Calculations on a Zn(0001) coating on Y2SiO5(−111) with r²SCAN+rVV10 with HSE06 band edges yield a Schottky barrier height for electrons of 2.86 eV.